DFT results

Within DFT (LDA), B2 RhAl (Pm-3m) is found to have a unit cell volume (2 atoms) of 25.75 Å³ and a volume per atom of 12.88 Å³. In4Al2P3As3 (Cm) was studied in DFT (LDA), where its unit cell volume equals 590.4 Å³, its number of atoms in the cell equals 24 and its volume per atom equals 24.60 Å³.